First-principles data

r2SCAN with HSE06 band edges predicts that Lu on amorphous Al2O3 (remark: a learned potential made the glass; doubtful) has a p-type Schottky barrier height of 5.008 eV. r²SCAN gives the (001) surface of Hf2TiOs2Pd2 in I4/mmm an electron work function of 4.80 eV. r²SCAN predicts that ScRuIrSn in F-43m has a B0 of 198 GPa. GGA-PBEsol gives tantalum(III) nitride in P63/mmc a formation energy from the elements of -1.12 eV atom⁻¹. In experiments on TaN (phase not stated), the formation enthalpy is -58.2 kcal/mol (298 K). r²SCAN gives TaRuIrGa in I-4m2 an ε2^inter(0.5 eV) of 2.2, an ε2^inter(0.75 eV) of 2.2, an ε2^inter(1 eV) of 3.5, an ε2^inter(1.25 eV) of 6.6, an ε2^inter(1.5 eV) of 10 and an ε2^inter(2 eV) of 20. r2SCAN+rVV10 predicts that monolayer WSi2N4 on Pt(111) has an unrelaxed work of separation W_sep of 0.554 J m⁻², a vertical distance between the monolayer and the surface of 3.11 Å, a WF of the contact of 5.82 eV and a ΔE_vac on adding the sheet of -0.951 eV. r2SCAN + spin-orbit coupling gives electrons in MgTiNi2Sb2 in I-42d (remark: The undoped crystal's own electrons and holes change the coefficient by 10 μV/K or more up to 10¹⁹ per cm³ at 600 K and up to 10²⁰ at 900 K, and the second set's often at heavier doping and lower temperature too. Those values, of which some even have their sign reversed, hang on the gap, and on giving electrons and holes the same relaxation time. HSE06 gives these bands a gap of 0.54 eV) a 300 K Seebeck coefficient when doped to 1e+18 carriers per cubic centimeter of -589 uV/K, a 300 K Seebeck coefficient when doped to 1e+19 carriers per cubic centimeter of -392 uV/K, a 300 K Seebeck coefficient when doped to 1e+20 carriers per cubic centimeter of -203 uV/K and a 300 K Seebeck coefficient when doped to 1e+21 carriers per cubic centimeter of -70 uV/K. r2SCAN+rVV10 predicts that BaAu2SnS4 in C2221 (at 600 K) has a size of cubic forces relative to harmonic forces in per cent for classical thermal motion of 28, a percentage contribution of four-phonon processes to the scattering of heat-carrying phonons of 20 and a Wigner coherence term as a percentage of total κL of 21. r2SCAN+U shifted to the HSE06 gap predicts that MnNpF6 in Fm-3m has a photon energy hν at the 10 per micron onset of direct absorption of 4.17 eV, a direct-transition absorption coefficient α(589 nm) of 0.00 per μm and a limiting efficiency of a 0.5-micrometre-thick solar cell based on the direct absorption spectrum of 0.0 %. r2SCAN+D3(BJ) gives a 2D form of ZrTeHI in R3m (thickness of 2 layers) an energy of cleavage of 0.44 J m⁻². r2SCAN+rVV10 gives Al2P2Se6 in R3 a stiffness coefficient c15 of -0.7 GPa. DD-RSH-CAM gives a H interstitial in monoclinic lanthanum dititanate an E(+1/0) - E_VBM of 4.38 eV, an E_CBM - E(+1/0) of 1.37 eV and an E(0/-1) - E_VBM of 5.29 eV. r2SCAN+rVV10 gives I4/mcm W2B(211) on Pm-3m BaSnO3(100) a closest atomic contact across the interface of 2.03 Å and an interface dipole barrier of 1.14 eV. r2SCAN+rVV10 predicts that BaSr2S3 in P-3m1 has a highest phonon frequency ω_max of 281 cm-1, a highest LO phonon frequency at Γ of 281 cm-1, a centroid of the phonon DOS of 153 cm-1, an equivalent Debye temperature for the first phonon frequency moment of 293 K, a maximum phonon gap of 8 cm-1 and a zero-point energy (ZPE) of 28.4 meV/atom. DD-RSH-CAM predicts that a H interstitial in ordered Cd0.5Zn0.5Te in I-42d has an E(+1/-1) - E_VBM of 1.30 eV and an E_CBM - E(+1/-1) of 1.01 eV. r2SCAN+rVV10 predicts that hexagonal WSe2(0001) covered by tetragonal AlInAs2(100) [zincblende (110)], lattice match 2 has a work of separation W_sep of 0.266 J m⁻², a closest atomic contact across the interface of 3.46 Å and an interface dipole barrier of 0.0722 eV. r²SCAN gives LaAuAl4Si2 in R-3m a 400–700 nm absorption cross section per volume of a sphere in water in the small-particle limit of 11 μm²/μm³ and a 700–1350 nm absorption cross section per volume of a sphere in water in the small-particle limit of 5.8 μm²/μm³. DD-RSH-CAM gives a native Ge interstitial in α-trigermanium tetranitride an E(+3/+2) - E_VBM of 0.06 eV, an E_CBM - E(+3/+2) of 4.47 eV, an E(+2/+1) - E_VBM of 3.17 eV, an E_CBM - E(+2/+1) of 1.35 eV, an E(+1/0) - E_VBM of 3.80 eV and an E_CBM - E(+1/0) of 0.72 eV. r2SCAN+rVV10 gives C6H15ClN2O in P21 a conduction-band effective mass of 11.00 m_0. r²SCAN gives LaYRu2Si4 in Pm a mean atomic volume of 18.4 Å3/atom. r2SCAN+U gives lithium chromate(V) in Pc a Cr–O nearest-neighbor distance of 1.70 Å and a Li–O nearest-neighbor distance of 1.93 Å. r2SCAN + spin-orbit coupling gives La2MgFe2 in Cmmm a magnetocrystalline anisotropy energy of 0.10 meV per magnetic atom, a magnetic hardness parameter of 1.48, a BH_max limit of 29 kJ/m³ and a spin magnetization μ₀M of 0.38 T. vdW-DF-cx predicts that Ba5Nb4O15 in P-3m1 has a formation energy from the elements of -3.10 eV atom⁻¹. r²SCAN gives CuIn8 in I4/mmm a reflectivity (450 nm) of 89 %, a reflectivity (550 nm) of 90 %, a reflectivity (633 nm) of 90 % and a reflectivity (650 nm) of 90 %. r²SCAN predicts that LaRu2PN in Cmcm has an a-axis plasma energy of 3.0 eV, a plasma energy ħω_p in the b direction of 4.0 eV and a ħω_p,c of 4.0 eV. r²SCAN predicts that Ba(SCN)Cl in P21/m (at 300 K) has a phonon thermal conductivity of 1.3 W/m-K, a lattice contribution to thermal conductivity in the isotopically pure limit of 1.3 W/m-K, a lattice thermal conductivity at a grain size of 100 nm of 1.0 W/m-K and a CV per unit volume of 1.44 MJ/(m³ K). r²SCAN gives Gd2YMg3Rh2Cu in Amm2 a Mg–Cu nearest-neighbor distance of 2.68 Å, a Mg–Rh nearest-neighbor distance of 2.85 Å, a Gd–Rh nearest-neighbor distance of 2.97 Å and an Y–Rh nearest-neighbor distance of 2.99 Å. r2SCAN+rVV10 gives La8PtSe4S3 in R-3m a resistivity × MFP, worst axis of 35.5 ×10⁻¹⁶ Ω m². HSE06 + spin-orbit coupling predicts that holes in Ba2ZnN2 in I4/mmm has a 300 K Seebeck coefficient when doped to 1e+18 carriers per cubic centimeter of 497 uV/K, a 300 K Seebeck coefficient when doped to 1e+19 carriers per cubic centimeter of 306 uV/K, a 300 K Seebeck coefficient when doped to 1e+20 carriers per cubic centimeter of 167 uV/K and a 300 K Seebeck coefficient when doped to 1e+21 carriers per cubic centimeter of 94 uV/K. r2SCAN+rVV10 gives Ni3FeSe8 in C2/m an avg. Bader charge (Ni) of 0.49 e, an avg. Bader charge (Fe) of 0.81 e and an avg. Bader charge (Se) of -0.28 e. r2SCAN shifted to the HSE06 gap + spin-orbit coupling predicts that Sc2PoS2 in Immm has a calculated optical absorption onset relative to Eg of 0.73 eV, a photon energy hν at the 10 per micron onset of direct absorption of 1.75 eV, a direct-transition absorption coefficient α(589 nm) of 34 per μm and a limiting efficiency of a 0.5-micrometre-thick solar cell based on the direct absorption spectrum of 13.3 %. GGA-PBEsol predicts that Mo(N3)3 in Pm-3m has a calculated density of 1.43 g/cc, a formation energy ΔEcp relative to the most competing phases of 488 meV/atom and a density of states at the Fermi level of 0.20 per eV per atom.